Computed values

compound, space group, functional, real part of the dielectric constant at a wavelength of 633 nm, ε2 at 633 nm
Y3Ru2, I4/mmm, r2SCAN+rVV10, -1.9, 16
Pd7InP2Te2, I4/mmm, r²SCAN, -15, 25
BiU3O4, P4/mmm, r2SCAN+U, 3.7, 5.1
Sr2Ir4AlGe3, P-4m2, r²SCAN, -2.1, 16
Ti5NbSn2, I4/mmm, r²SCAN, -1.8, 21
Li4RhH4, I4/m, r²SCAN, -0.54, 0.77
Y4AuC2Sb, P-6m2, r²SCAN, 8.2, 14
BaAu4In2Ga, R-3m, r²SCAN, -9.5, 25
K2SrZnBi2, Pmc2_1, r2SCAN+rVV10, 18, 11
La3AgZn8, R3m, r²SCAN, -12, 23
SrPd2SiAs, I4mm, r²SCAN, -1.9, 12
kagome FeSn, P6/mmm, r²SCAN, -4.8, 15
SrMgZn2Ga, Imm2, r²SCAN, -3.6, 16
ordered ZnGa0.5Al0.5, P4/mmm, r²SCAN, -39, 39
RuPtAl2, P4/mmm, r²SCAN, 4.7, 19
Ca3Ni4Zn4, I-43m, r²SCAN, -6.9, 11
Y5Ag4Al, P4/mmm, r²SCAN, -3.8, 13
Sr2Ir4SnSb3, P-4m2, r²SCAN, -1.9, 12
MgRh5Al4, P4/mmm, r²SCAN, -0.69, 18
ScZn2Ga, Cmcm, r²SCAN, -2.0, 21
Ag2Zn, C2/c, r²SCAN, -23, 6.8
AuSb2Se, C2/m, r²SCAN, -32, 14
Sr2FeHfO6, Fm-3m, r2SCAN+U, 1.7, 1.2
tetragonal BaNi2P4, -, r²SCAN, 4.9, 13